DFT results

Ti3Rh4Au [R-3m, #166] / r2SCAN / states at Fermi level with spin-orbit coupling: 0.61 per eV per atom
Ba5Al5Sn [P-6m2, #187] / r2SCAN / phonon energy below which half of the resistivity at 77 K lies: 8.8 meV
thallium(I) tungstate [I-42m, #121] / HSE06+BSE / binding energy of the lowest direct exciton: 1.054 eV / energy of the lowest bright exciton: 3.447 eV / refractive index at 589 nm with excitons: 2.045 [expt.: Tl2WO4 (phase not stated): refractive index = 2.08 (at 589 nm)]
EuCd2P2 [P-3m1, #164] / r2SCAN / shear modulus: 37.9 GPa / Young's modulus: 94.1 GPa / Poisson ratio: 0.24 / density: 6.29 g/cm³ / hydrostatic bulk modulus: 60.2 GPa / universal anisotropy index: 0.09
VWCoIr [Pmmm, #47] / r2SCAN / log moment slope with log volume: 4.94 / hydrostatic bulk modulus: 271 GPa
AcIrZn [P6_3/mmc, #194] / r2SCAN / mean Bader charge (Ac): 1.68 e / mean Bader charge (Ir): -1.65 e / mean Bader charge (Zn): -0.04 e
Na4ScNp3S8 [R-3m] / r2SCAN shifted to the HSE06 gap / theoretical onset above band gap: 0.14 eV / onset of direct absorption at 10 per μm: 1.73 eV / direct absorption at 589 nm: 25 per μm / efficiency of an ideal solar cell 0.5 μm thick by direct absorption: 29.2 %
Ti5Si3C [P6_3/mcm, #193] / r2SCAN / electron phonon coupling lambda: 0.61 / three lowest branches share of lambda: 43 % / superconducting temperature: 3.0 K / superconducting temperature anisotropic: 3.3 K / superconducting temperature by McMillan's formula: 3.6 K / superconducting temperature by Allen and Dynes formula: 3.7 K
Mo2GaC [R3m, #160] / SevenNet-0 (machine-learned potential) / elastic constant C44: 39.39 GPa / Poisson's ratio (Hill average): 0.369 / longitudinal speed of sound in a polycrystal: 5.389 km/s / transverse speed of sound in a polycrystal: 2.458 km/s / elastic Debye temperature: 345.7 K
CoInIrS4 [Cm, #8] / r2SCAN+rVV10 / formation energy: -0.56 eV/atom
TiFe7 [Im-3m] / r2SCAN / shear modulus: 43 GPa
delafossite copper(I) gallium oxide [R-3m, #166], carriers: electrons / PBEsol, with HSE06's band energies / electron mobility from full matrix elements, along the best axis: 300 cm²/(V s) / electron mobility in the basal plane, where the crystal is tetragonal, trigonal or hexagonal: 230 cm²/(V s) / electron mobility along c: 300 cm²/(V s) / weighted electron mobility, the mobility times the density-of-states mass to the power 3/2: 82 cm²/(V s) / momentum relaxation time of electrons: 68 fs / size of the Seebeck coefficient with 10¹⁸ electrons per cm³, by that model: 340 μV/K